{"compound": "Ge2SnSSe2", "space_group": "No. 5", "system": "C2 configuration, 50% heteroatomic pairs", "method": "optB86b-vdW", "remark": "doubtful: it includes the strain energy of another functional's geometry", "energy relative to the Imm2 ordering [meV atom⁻¹]": -0.894}